First-principles data

| crystal | functional | ΔEv (InP relative to HgCdTe2) [eV] | ΔEc (InP relative to HgCdTe2) [eV] |
|---|---|---|---|
| InP(110) on HgCdTe2(100) [zincblende (110)] | r2SCAN+rVV10 with HSE06 band edges | -0.12 | 0.83 |